Compound & Symmetry & Case & Method & Remark & Result \\
\hline
PbMnSn2Cl8 & P-1 & - & HSE06 hybrid DFT & - & largest sphere-integrated Mn moment magnitude 4.50 μ_B \\
carlfriesite (CaTe3O8) & - & - & r2SCAN meta-GGA & - & B0 66 GPa \\
ordered CeTe0.5Se1.5 & Pma2 & - & r2SCAN+rVV10 & - & cell volume per atom 26.5 A^3/atom \\
Fe5Co4 & I4/mmm & - & r2SCAN meta-GGA & - & worst-axis resistivity scaling figure of merit ρ0 × λ 9.88 ×10⁻¹⁶ Ω m²; current spin polarization 73 % \\
Ta3FeN & Cmcm & - & r2SCAN meta-GGA & - & average Ta Bader charge 1.05 e; average Fe Bader charge -1.29 e; average N Bader charge -1.86 e \\
zincblende magnesium telluride & - & H interstitial, in the growth that favours it most & r2SCAN+rVV10 with HSE06 band edges & - & charge-state +1 formation energy (EF at the VB maximum) 0.70 eV; charge-state -1 formation energy (EF at the VB maximum) 3.62 eV \\
Sc2O2(SeO3) & P21/c & - & r2SCAN meta-GGA & - & Se-site Vzz -36.3 ×10²¹ V/m²; EFG asymmetry (Se) 0.12 \\
Fe4Pd4Pt & I4/mmm & - & r2SCAN meta-GGA & - & density of states at the Fermi level 0.77 per eV per atom \\
SrIrCu & Imma & - & r2SCAN meta-GGA & - & local magnetic moment on Ir 0.34 μ_B \\
NdEr3S6 & P21/m & native Er interstitial, in the growth that favours it most & r2SCAN with HSE06 band edges & further charges may be stable & E_form (EF at midgap) -0.06 eV \\
NaU3O8 & P-62m & - & r2SCAN+U & - & magnitude of the U spin magnetic moment with spin-orbit coupling 0.84 μ_B \\
Ni2CuIn2 & P3m1 & - & DFT (PBEsol) & - & heat of formation -0.06 eV atom⁻¹ \\